NaBa4B3N6 (space group Im-3m, cubic) was studied in r2SCAN, where its electron Fröhlich coupling constant equals 2.26, its electron polaron stabilization energy equals 102 meV, its polaron mass for electrons equals 0.72 m_0, its α_h equals 3.59, its E_b (hole polaron) equals 165 meV and its hole polaron effective mass equals 2.5 m_0.
Within r2SCAN+rVV10, C4H12AuN (space group P4/nmm, tetragonal) is found to have an energy offset between the first and second valence bands of 0.00 eV.